Computed values

LiY6In (#187)
functional: vdW-DF2
unit cell volume: 244.7 Å³
number of formula units Z: 1
volume per atom: 30.59 Å³

rock salt boron nitride
functional: PBE
volume of the unit cell (Z = 4): 42.99 Å³